Within GGA-PBEsol, In2GaPAs2 (space group Imm2) (+1.5% biaxial strain in the (100) plane, other dimensions held) is found to have a calculated band gap of 0.00 eV.
AlInN$_{2}$ (space group #156) was studied in r²SCAN, where its volume equals 12.9 Å³/atom.
AgHf$_{2}$ (space group #139) was studied in GGA-PBEsol (remark: without LO-TO splitting), where its highest zone-center phonon equals 162 cm-1.
alpha-PdCl$_{2}$ was studied in r2SCAN+rVV10, where its density equals 4.38 g/cm³ and its cohesive energy equals 3.03 eV/atom. Experimentally, it has a density of 4 g/cm³ (rhombic). Experimentally, PdCl2 (phase not stated) has a cohesive energy of 2.83 eV per atom (heats of formation).